DFT results

We ran r2SCAN on zinc silicon arsenide (R3m, no. 160) and found that its solar absorptance of an opaque sample is 68 %, its visible light transmission (VLT) through a 10 nm film is 53 %, its width of the hyperbolic region is 0.00 eV and its mean imaginary part of the interband dielectric function from 800 to 2500 nm is 3.7.